Calculated properties

We ran r2SCAN on CsCu₆O₈ [Pmmm] and found that its incompressibility is 62 GPa.